First-principles data

Q: What does PBEsol give for SrFeCO2 [P4/mmm]?
A: The cell volume V is 57.18 Å³ and the number of atoms in the cell is 5.

Task: estimate the rSCAN result for LiScSTe [P3m1, trigonal].
Answer: cell volume V 95.89 Å³, number of atoms in the cell 4 and volume per atom 23.97 Å³

Q: What does BLYP give for CuZrN2 [P3m1, trigonal]?
A: The cell volume V is 50.66 Å³ and the number of atoms in the cell is 4.

Q: What does r2SCAN+rVV10 give for ordered Te4I0.5Br0.5 [P1, triclinic]?
A: The cell volume V (10 atoms) is 352.4 Å³.

Task: estimate the r²SCAN result for Sr22Nb10O47 [P1].
Answer: cell volume V 1222 Å³ and number of formula units Z 1

Task: estimate the PBE+U result for LiNiPtO4 [Pmc21].
Answer: cell volume V 146.6 Å³, number of atoms in the cell 14 and volume per atom 10.47 Å³

Q: What does r2SCAN+rVV10 give for Zr2Si3Te [Cmcm]?
A: The cell volume V is 469.2 Å³ and the number of formula units Z is 4.

Q: What does r²SCAN give for Sr5Rh2Bi [I4/mcm]?
A: The cell volume V is 1040 Å³ and the number of formula units Z is 4.

Q: What does PET-OMat-S (machine-learned potential) give for Fe6PbBi [P-6m2, hexagonal]?
A: The cell volume V (Z = 1) is 124.1 Å³.

Q: What does RPBE give for zircon-type LuVO4 [I41/amd]?
A: The cell volume V (Z = 4) is 324.5 Å³.

Task: estimate the MACE-MPA-0 (machine-learned potential) result for CuAg2N [C2/m].
Answer: cell volume V (Z = 4) 226.9 Å³ and volume per atom 14.18 Å³

Task: estimate the rVV10 result for titanium(II) chloride (TiCl2) [R3m, rhombohedral].
Answer: cell volume V (hexagonal axes, 9 atoms) 175.8 Å³

Task: estimate the r2SCAN+rVV10 result for K47Mg8Cd2I63 [Pmm2, orthorhombic].
Answer: cell volume V 5351 Å³ and number of formula units Z 1

Task: estimate the r²SCAN result for barium monoferrite (BaFe2O4) [P6322, hexagonal].
Answer: cell volume V 224.7 Å³ and number of formula units Z 2

Task: estimate the r²SCAN result for Cu2HfO4 [R-3m, rhombohedral].
Answer: cell volume V (hexagonal axes, Z = 3) 266.3 Å³ and volume per atom 12.68 Å³

Task: estimate the r2SCAN+rVV10 result for AlGe2Bi [Cc].
Answer: cell volume V (16 atoms) 435.7 Å³